First-principles data

With r2SCAN+rVV10, we obtain for C13H16N2O6 (P-1) a C 2p orbital occupancy per atom of 2.7, an occupied C 2p band centre relative to the VBM of -4.82 eV, a H 1s orbital occupancy per atom of 0.7, an occupied H 1s band centre relative to the VBM of -4.78 eV, an O 2p orbital occupancy per atom of 4.4 and an occupied O 2p band centre relative to the VBM of -3.78 eV. With r2SCAN+rVV10, we obtain for Bi2Mg5EuSb2 (P-3m1) a Eu 5d orbital occupancy per atom of 1.5, a Eu 4f orbital occupancy per atom of 6.9, a band center ε_4f − EF of occupied Eu states of -0.24 eV, a Bi 6s orbital occupancy per atom of 1.9, a band center ε_6s − EF of occupied Bi states of -11.30 eV and a Bi 6p orbital occupancy per atom of 4.9. With r2SCAN meta-GGA, we obtain for KSr2Nb3O9 (P-3m1) a K 3p orbital occupancy per atom of 5.9, a band center ε_3p − EF of occupied K states of -14.69 eV, a Nb 4d orbital occupancy per atom of 2.8, a band center ε_4d − EF of occupied Nb states of -5.82 eV, an O 2p orbital occupancy per atom of 5.0 and a band center ε_2p − EF of occupied O states of -5.63 eV. With r2SCAN meta-GGA, we obtain for Rh3Ni3Ti2 (Pmmm) a Ti 3d orbital occupancy per atom of 2.8, a band center ε_3d − EF of occupied Ti states of -2.56 eV, a Ni 3d orbital occupancy per atom of 8.8, a band center ε_3d − EF of occupied Ni states of -1.99 eV, a Rh 4d orbital occupancy per atom of 8.3 and a band center ε_4d − EF of occupied Rh states of -2.97 eV. With r2SCAN meta-GGA, we obtain for TlRb3O3 (P2_1/c) an O 2p orbital occupancy per atom of 5.1 and an occupied O 2p band centre relative to the VBM of -0.71 eV. With r2SCAN meta-GGA, we obtain for Sc2O2Se (P63/mmc) a Sc 3d orbital occupancy per atom of 1.3, an occupied Sc 3d band centre relative to the VBM of -4.08 eV, an O 2p orbital occupancy per atom of 5.0, an occupied O 2p band centre relative to the VBM of -4.47 eV, a Se 4p orbital occupancy per atom of 4.8 and an occupied Se 4p band centre relative to the VBM of -2.54 eV. With r2SCAN meta-GGA, we obtain for La3Co2Ge3 (Cmcm) a Ge 4s orbital occupancy per atom of 1.4, a band center ε_4s − EF of occupied Ge states of -8.41 eV, a Ge 4p orbital occupancy per atom of 3.0 and a band center ε_4p − EF of occupied Ge states of -2.32 eV. Calculations on Ir4ZrHf2Mg (R-3m) with r2SCAN meta-GGA yield a Hf 5d orbital occupancy per atom of 3.0, a band center ε_5d − EF of occupied Hf states of -3.77 eV, a Zr 4d orbital occupancy per atom of 3.0, a band center ε_4d − EF of occupied Zr states of -3.98 eV, an Ir 5d orbital occupancy per atom of 8.1 and a band center ε_5d − EF of occupied Ir states of -3.58 eV. Calculations on Ag3UI2Br6 (C2/m) with r2SCAN+U yield an Ag 4d orbital occupancy per atom of 9.9, an occupied Ag 4d band centre relative to the VBM of -2.61 eV, a U 6d orbital occupancy per atom of 2.5, a U 5f orbital occupancy per atom of 2.7, an occupied U 5f band centre relative to the VBM of -1.91 eV and an I 5p orbital occupancy per atom of 5.4. Calculations on Rh5Y2As2 (P4/mmm) with r2SCAN meta-GGA yield an Y 4d orbital occupancy per atom of 2.0, a band center ε_4d − EF of occupied Y states of -2.68 eV, a Rh 4d orbital occupancy per atom of 8.3, a band center ε_4d − EF of occupied Rh states of -2.42 eV, an As 4s orbital occupancy per atom of 1.5 and a band center ε_4s − EF of occupied As states of -12.49 eV. Calculations on FeMnY2 (R3m) with r2SCAN+rVV10 yield an Y 4d orbital occupancy per atom of 2.0, a band center ε_4d − EF of occupied Y states of -1.49 eV, a Mn 3d orbital occupancy per atom of 5.8, a band center ε_3d − EF of occupied Mn states of -2.82 eV, a Fe 3d orbital occupancy per atom of 6.8 and a band center ε_3d − EF of occupied Fe states of -2.74 eV. With r2SCAN+U, we obtain for Ni3VSb2(PO4)6 (R3) a Sb 5p orbital occupancy per atom of 1.3, an occupied Sb 5p band centre relative to the VBM of -5.39 eV, a P 3p orbital occupancy per atom of 1.0, an occupied P 3p band centre relative to the VBM of -5.63 eV, an O 2p orbital occupancy per atom of 5.0 and an occupied O 2p band centre relative to the VBM of -3.62 eV. With r2SCAN meta-GGA, we obtain for BaNbO6As (P2_1/c) a Ba 5p orbital occupancy per atom of 5.9, an occupied Ba 5p band centre relative to the VBM of -9.77 eV, a Nb 4d orbital occupancy per atom of 2.6, an occupied Nb 4d band centre relative to the VBM of -2.96 eV, an As 4s orbital occupancy per atom of 0.5 and an occupied As 4s band centre relative to the VBM of -8.07 eV. With r2SCAN meta-GGA, we obtain for YAu2Sn (P63/mmc) an Y 4d orbital occupancy per atom of 2.1, a band center ε_4d − EF of occupied Y states of -2.79 eV, an Au 5d orbital occupancy per atom of 9.6, a band center ε_5d − EF of occupied Au states of -4.97 eV, a Sn 5s orbital occupancy per atom of 1.5 and a band center ε_5s − EF of occupied Sn states of -7.62 eV. With r2SCAN+rVV10, we obtain for GeF2 (Pnma) a Ge 4s orbital occupancy per atom of 1.7, an occupied Ge 4s band centre relative to the VBM of -3.52 eV, a Ge 4p orbital occupancy per atom of 1.0, an occupied Ge 4p band centre relative to the VBM of -3.19 eV, a F 2p orbital occupancy per atom of 5.6 and an occupied F 2p band centre relative to the VBM of -3.92 eV. Calculations on WTl2Cl6 (I4/mmm) with r2SCAN+U+rVV10 yield a Tl 6s orbital occupancy per atom of 2.0, an occupied Tl 6s band centre relative to the VBM of -3.53 eV, a Tl 6p orbital occupancy per atom of 0.7, a W 5d orbital occupancy per atom of 4.2, a Cl 3p orbital occupancy per atom of 5.4 and an occupied Cl 3p band centre relative to the VBM of -2.69 eV. With r2SCAN+rVV10, we obtain for InCaTlSe3 (Cmcm) a Se 4p orbital occupancy per atom of 4.8 and an occupied Se 4p band centre relative to the VBM of -1.77 eV. Calculations on CsH2PO2 (Pnma) with r2SCAN meta-GGA yield an O 2p orbital occupancy per atom of 5.1 and an occupied O 2p band centre relative to the VBM of -1.62 eV. Calculations on Pu2LiNa3Te6 (C2/m) with r2SCAN+rVV10 yield a Pu 6d orbital occupancy per atom of 2.4, a Pu 5f orbital occupancy per atom of 5.2, an occupied Pu 5f band centre relative to the VBM of -1.32 eV, a Te 5s orbital occupancy per atom of 1.7, an occupied Te 5s band centre relative to the VBM of -9.93 eV and a Te 5p orbital occupancy per atom of 4.6. With r2SCAN+U, we obtain for NpFeO4 (P2_1/c) a Fe 3d orbital occupancy per atom of 6.1, an occupied Fe 3d band centre relative to the VBM of -3.78 eV, a Np 6d orbital occupancy per atom of 1.6, an occupied Np 6d band centre relative to the VBM of -4.90 eV, a Np 5f orbital occupancy per atom of 3.6 and an occupied Np 5f band centre relative to the VBM of -2.76 eV. Calculations on CaCoAs2O7 (P21/c) with r2SCAN+U yield a Co 3d orbital occupancy per atom of 7.2, an occupied Co 3d band centre relative to the VBM of -2.29 eV, an As 4s orbital occupancy per atom of 0.5, an occupied As 4s band centre relative to the VBM of -9.34 eV, an As 4p orbital occupancy per atom of 1.2 and an occupied As 4p band centre relative to the VBM of -5.45 eV. Calculations on La2US5 (Pnma) with r2SCAN meta-GGA yield a S 3p orbital occupancy per atom of 4.5 and an occupied S 3p band centre relative to the VBM of -3.04 eV. With r2SCAN meta-GGA, we obtain for Sc4Te3Se (Cmmm) a Se 4p orbital occupancy per atom of 4.7 and a band center ε_4p − EF of occupied Se states of -5.45 eV. With r2SCAN meta-GGA, we obtain for SnNi21B20 (Pm-3m) a B 2p orbital occupancy per atom of 2.8 and a band center ε_2p − EF of occupied B states of -5.96 eV. With r2SCAN+rVV10, we obtain for SnInNaCl4 (P2_1/m) a Cl 3p orbital occupancy per atom of 5.5 and an occupied Cl 3p band centre relative to the VBM of -2.75 eV. Calculations on Be2Cm2GeO7 (P-42_1m) with r2SCAN meta-GGA yield a Ge 4p orbital occupancy per atom of 1.0, an occupied Ge 4p band centre relative to the VBM of -5.19 eV, an O 2p orbital occupancy per atom of 4.9 and an occupied O 2p band centre relative to the VBM of -3.07 eV. Calculations on Ru5GeSi4 (P4/mmm) with r2SCAN meta-GGA yield a Ru 4d orbital occupancy per atom of 7.6, a band center ε_4d − EF of occupied Ru states of -3.56 eV, a Ge 4s orbital occupancy per atom of 1.3, a band center ε_4s − EF of occupied Ge states of -10.21 eV, a Ge 4p orbital occupancy per atom of 2.5 and a band center ε_4p − EF of occupied Ge states of -5.52 eV. With r2SCAN+rVV10, we obtain for Ga2Au3Te4 (C2/c) an Au 5d orbital occupancy per atom of 9.6, a band center ε_5d − EF of occupied Au states of -4.27 eV, a Ga 4s orbital occupancy per atom of 1.2, a band center ε_4s − EF of occupied Ga states of -6.54 eV, a Ga 4p orbital occupancy per atom of 2.0 and a Te 5s orbital occupancy per atom of 1.8. Calculations on Ir2Y3Si (Pnma) with r2SCAN meta-GGA yield an Y 4d orbital occupancy per atom of 2.0, a band center ε_4d − EF of occupied Y states of -2.36 eV, an Ir 5d orbital occupancy per atom of 8.1, a band center ε_5d − EF of occupied Ir states of -2.84 eV, a Si 3p orbital occupancy per atom of 2.9 and a band center ε_3p − EF of occupied Si states of -3.82 eV. With r2SCAN meta-GGA, we obtain for monoclinic MoGd2O6 an O 2p orbital occupancy per atom of 4.8 and an occupied O 2p band centre relative to the VBM of -2.70 eV. With r2SCAN+rVV10, we obtain for NaI2 (C2/c) an I 5p orbital occupancy per atom of 5.3 and a band center ε_5p − EF of occupied I states of -2.50 eV. With r2SCAN+rVV10, we obtain for BiSCl (Pnma) a Bi 6s orbital occupancy per atom of 2.0, an occupied Bi 6s band centre relative to the VBM of -9.46 eV, a Bi 6p orbital occupancy per atom of 2.0, a S 3p orbital occupancy per atom of 4.6, an occupied S 3p band centre relative to the VBM of -1.79 eV and a Cl 3p orbital occupancy per atom of 5.5.